DFT results

Task: estimate the r2SCAN meta-GGA result for LaAlWO6 [P312].
Answer: density of states effective mass for electrons 1.4 m_0, Nc at 300 K 4.1e+19 cm^-3, E_CB2 − E_CB1 0.58 eV, effective mass of a hole (m*h) 3.8 m_0, hole density-of-states effective mass 5.1 m_0 and effective density of states in the valence band at 300 K 2.9e+20 cm^-3

Q: What does r2SCAN+U give for Cr2VO5 [I41/amd]?
A: The Curie–Weiss temperature is 33 K.